First-principles data

According to r2SCAN+rVV10, CuC₅NH₃I₄ (P1̄) has a formation energy of 0.08 eV atom⁻¹.